formula, symmetry, method, result
UNiC2, Amm2, r2SCAN meta-GGA, conventional cell volume (8 atoms) 99.28 Å³; volume per atom 12.41 Å³
Ga4Sb3As, I-42m, r2SCAN+rVV10, conventional cell volume 430.4 Å³; number of formula units Z 2; volume per atom 26.90 Å³
MnBO3, C2/c, HSE06 hybrid DFT, conventional cell volume (20 atoms) 181.8 Å³
GaRhF6, R-3, r2SCAN meta-GGA, "conventional cell volume (hexagonal axes, 24 atoms) 278.3 Å³; volume per atom 11.60 Å³"
BaLi2HfSe3S, Cm, r2SCAN meta-GGA, conventional cell volume 424.9 Å³; number of atoms in the cell 16
CdZnAl3GaO8, R3m, MACE-MPA-0 (machine-learned potential), conventional cell volume (hexagonal axes) 443.1 Å³; number of formula units Z 3
(C6H8ON5)(NO3), P-1, r2SCAN+rVV10, conventional cell volume (Z = 2) 422.9 Å³
MgCd2S2Se, I4mm, DFT (PBEsol), conventional cell volume (Z = 2) 240.5 Å³; volume per atom 20.04 Å³
Ti4WIr3, Im-3m, r2SCAN meta-GGA, conventional cell volume (16 atoms) 239.8 Å³
AgAuCF6, P-1, r2SCAN+rVV10, conventional cell volume (36 atoms) 492.8 Å³
MoWC2, P-3m1, DFT (PBEsol), conventional cell volume (4 atoms) 41.34 Å³
CuAl, Pm-3m, DFT (PBE), conventional cell volume (2 atoms) 26.82 Å³